We ran r2SCAN on Ca2Cu4GeSi3 [No. 115] and found that its DOS at the Fermi level is 0.34 per eV per atom.

When a neutral Pd vacancy in Pd5Pb3 [Pmmn] (Pd-rich) is calculated with r2SCAN, the formation energy E_f is 0.26 eV.

We ran r2SCAN on Ru3Ga2Al [No. 65] and found that its gallium electric field gradient (V_zz) is 0.40 ×10²¹ V/m², its EFG asymmetry parameter η at the Ga site is 0.16, its unsigned quadrupole coupling constant (QCC) of Ga is 1.66 MHz, its highest Ga NQR frequency is 0.831 MHz, its aluminum electric field gradient (V_zz) is -0.29 ×10²¹ V/m² and its EFG asymmetry parameter η at the Al site is 0.06.

When Zn on Ga's site next to Zn on Ga's site in zinc-blende GaAs [F-43m] is calculated with HSE06, the (−/2−) charge transition level above the VBM is 0.24 eV and the (−/2−) charge transition level below the CBM is 1.11 eV.